At the r2SCAN+U level, MgCrF6 (P312) shows an energy above hull of 21 meV/atom and a density of 3.54 g/cm³.